{"compound": "tetragonal HgGaS2", "space_group": "#140", "method": "mBEEF", "volume of the conventional unit cell (16 atoms) [Å³]": 374.4}
{"compound": "monoclinic Pb7S3Se4", "space_group": "#12", "method": "PET-OMAD-S (machine-learned potential)", "volume of the conventional unit cell (Z = 2) [Å³]": 762.9, "volume per atom [Å³]": 27.25}
{"compound": "CuSn4S8", "space_group": "F-43m", "method": "DFT (r2SCAN)", "volume of the conventional unit cell [Å³]": 1156, "number of formula units Z": 4}
{"compound": "tetragonal Hf2ReAg", "space_group": "#123", "method": "r2SCAN+rVV10", "volume of the conventional unit cell (4 atoms) [Å³]": 73.44, "volume per atom [Å³]": 18.36}